Simulation summary

1. LaNiSn (P-62m): r2SCAN occupation n_5d per La atom 2.3, occupied La 5d band center relative to the Fermi level -2.45 eV, occupation n_4f per La atom 0.2, occupied La 4f band center relative to the Fermi level -1.64 eV, occupation n_3d per Ni atom 8.9, occupied Ni 3d band center relative to the Fermi level -1.89 eV
2. hexagonal ScInCO (P63mc): PBEsol (remark: without LO-TO splitting) highest-frequency Γ mode without LO–TO splitting 590 cm⁻¹
3. TiRhP (Pnma), on the lattice of ZrRhP: HSEsol density of states within about 0.4 eV of the Fermi energy 0.232 states/eV per atom
4. trigonal Ba3NiTa2O9 (P-3m1): r2SCAN+U bulk modulus B 154 GPa
5. orthorhombic Ti2MoAlN2 (Imm2), at 4 GPa: r2SCAN+SOC density of states within about 0.2 eV of the Fermi energy 0.633 states/eV per atom
6. trigonal PbBAsO5 (P31): r2SCAN specific heat at constant volume at 298 K 0.360 J/g·K
7. amorphous In47Hf27Sn19W7 oxide: r2SCAN+rVV10 (remark: a learned potential made the glass) mean Born effective charge (BEC) on hafnium atoms 4.93 e, mean Born effective charge (BEC) on indium atoms 3.37 e, mean Born effective charge (BEC) on oxygen atoms -2.25 e, mean Born effective charge (BEC) on tin atoms 4.14 e, mean Born effective charge (BEC) on tungsten atoms 6.17 e
8. siderite (FeCO3) (R-3c): revPBE, under hydrostatic pressure bulk modulus B 81 GPa; vs lab value: bulk modulus 120 GPa (siderite, 298 K)
9. triclinic CsMnCr2O8 (P-1): r2SCAN+U electron effective mass in a direction tilted 19 degrees from the a axis 12 m_e, effective electron mass at 19° to the b* axis 29 m_e
10. orthorhombic La2Al3Si4 (Cmce): r2SCAN elastic constant C44 65.0 GPa, elastic constant C55 54.5 GPa, elastic constant C66 56.9 GPa
11. tetragonal La4Pd12P (I4mm): r2SCAN intensity reflection coefficient at 450 nm 49 %, intensity reflection coefficient at 550 nm 45 %, intensity reflection coefficient at 633 nm 44 %, intensity reflection coefficient at 650 nm 44 %
12. BaDy2CuO5 (Pnma): r2SCAN 1D u_rms(Ba) at 298 K 0.084 Å, 1D u_rms(Dy) at 298 K 0.061 Å, 1D u_rms(Cu) at 298 K 0.067 Å, 1D u_rms(O) at 298 K 0.081 Å